Simulation summary

Compound  Space group  System  Functional  Longitudinal modulus, as AMSET was given it [GPa]
lead hafnium selenide (PbHfSe3)  Pnma  temperature: 600, bands: hse06, carriers: electrons, doping: 19  strained cells' stresses (r²SCAN+rVV10)  60
olivine-type Mg2GeSe4  -  -  strained cells' stresses (r²SCAN)  83
Cu4GeO4  I-4m2  temperature: 300, bands: hse06, carriers: holes, doping: 19  strained cells' stresses (r²SCAN+U)  79
Ga3O3(AsO4)  R3m  -  strained cells' stresses (r²SCAN)  249
Bi3SbSe6  P21/m  -  strained cells' stresses (r²SCAN+rVV10)  45